Simulation summary

rSCAN run on padmaite (BiPdSe) (remark: doubtful: it includes the strain energy of another functional's geometry) finished: ΔH_f = -0.40 eV per atom
HSE06 + SOC run on Ba2ScTaS6 (space group P21/c), electrons finished: Seebeck coefficient α for a doping density of 1e+18/cm³ at room temperature = -541 μV K⁻¹, Seebeck coefficient α for a doping density of 1e+19/cm³ at room temperature = -354 μV K⁻¹, Seebeck coefficient α for a doping density of 1e+20/cm³ at room temperature = -189 μV K⁻¹, Seebeck coefficient α for a doping density of 1e+21/cm³ at room temperature = -43 μV K⁻¹
r²SCAN + SOC run on In2SnSe (space group I-42d), holes (remark: The undoped crystal's own electrons and holes change the coefficient by 10 μV/K or more up to 10¹⁹ per cm³ at 300 K, up to 10²⁰ at 600 K and up to 10²⁰ at 900 K, and the second set's often at heavier doping and lower temperature too. Those values, of which some even have their sign reversed, hang on the gap, and on giving electrons and holes the same relaxation time. r2SCAN can close a real gap) finished: peak relaxation-time-normalized power factor at room temperature = 11 ×10¹⁰ W/(m K² s), peak relaxation-time-normalized power factor at 600 K = 30 ×10¹⁰ W/(m K² s), peak relaxation-time-normalized power factor at 900 K = 46 ×10¹⁰ W/(m K² s)
hybrid DFT (HSE06) run on α-GaN, defect pair of a S substitutional on N and an Al substitutional on Ga (SN–AlGa) finished: E_bind (energy released on pairing) for (Al(Ga)-S(N))⁺ from Al(Ga)⁰ + S(N)⁺ = -0.07 eV
DFT (PBEsol) run on Ag₄Cu₅Ti (space group No. 156), keeping the CoAg₄Cu₅ lattice finished: average distance from each atom to its closest neighbor = 2.594 angstrom, mean bond length between the Ti site and its 12 nearest neighbours = 2.724 angstrom
r²SCAN+rVV10 run on Ga₅I₆Tl (space group No. 12) finished: principal EFG component V_zz at the Tl site = -1.69 ×10²¹ V/m², Tl quadrupolar asymmetry parameter η_Q = 0.19
r²SCAN+rVV10 and r²SCAN run on KAuSe (space group Cmcm) finished: strongest IR peak position = 219 1/cm, IR intensity of the most intense mode = 49.3 km/mol, total IR intensity = 217 km/mol, max. polar LO freq. = 246 1/cm
DFT (PBEsol) run on InNb₆Ti (space group No. 200) finished: lowest optical phonon frequency at Γ (imaginary shown as negative) = 98.19 1/cm
r²SCAN shifted to the HSE06 gap run on F₇LaSi (space group No. 14) finished: long-wavelength index of refraction = 1.42, electronic part of the relative permittivity (ε_el) = 2.03, n(589 nm) = 1.43, long-wavelength birefringence = 0.016, optical birefringence at 589 nm = 0.016, ν_d = 130
hybrid DFT (HSE06) run on Ba2CaSnS4 (space group P2/m), (001) surface, ending in half a plane of BaSn over S, from the bulk band edges finished: surface ionisation energy = 3.08 eV
HSEsol run on ordered In₀.₇₅Al₀.₂₅P (space group No. 121) finished: static k value = 11.2
r²SCAN shifted to the HSE06 gap run on O₂Sm₂Te (space group No. 139) (remark: 4f levels left out) finished: computed onset energy in excess of the band gap E_g = 0.91 eV, direct absorption edge (α = 10 μm⁻¹) = 3.08 eV, direct contribution to the absorption coefficient at 589 nm = 0.00 per μm, η_max of an ideal 0.5 μm thick solar cell (direct transitions only) = 3.2 %
DFT (r2SCAN) run on Mo₂PdTa₃ (space group No. 123) finished: principal EFG component V_zz at the Mo site = 3.03 ×10²¹ V/m², Mo quadrupolar asymmetry parameter η_Q = 0.00, absolute value of the nuclear quadrupole coupling constant of molybdenum = 1.61 MHz, max. NQR freq. (Mo) = 0.483 MHz, principal EFG component V_zz at the Pd site = -5.82 ×10²¹ V/m², Pd quadrupolar asymmetry parameter η_Q = 0.00
DFT (r2SCAN) run on Ca₃CuSi₇Y (space group No. 187) finished: total magnetic moment per atom = 0.00 Bohr magnetons per atom
vdW-DF3-opt1 run on ZrTi2Se6 (space group C2/m), sheet, 2 layers finished: computed energy band gap = 0.00 eV
DFT (r2SCAN) run on Cu₂NiSn (space group No. 123) finished: lightness (L*) = 79, CIE a* = -2, color parameter b* = 6, chroma (C*_ab) = 6